Simulation summary

formula, space group, method, result
LaSc2MgCu4, "R-3m, #166", DFT-r2SCAN, first-neighbor distance r(Mg–Cu) 2.51 Å; first-neighbor distance r(Sc–Cu) 2.69 Å; first-neighbor distance r(La–Cu) 3.07 Å
Ru2ZnAl3, "P4/mmm, #123", DFT-r2SCAN, unscreened Drude plasma frequency ħω_p 5.10 eV; unscreened plasma energy (minimum over polarisation directions) 4.20 eV; lowest volume plasmon energy Ep 19.61 eV; opaque-surface solar absorptance α_sol 46 %; VLT (10 nm film) 26 %; spectral width of the indefinite-permittivity range 0.00 eV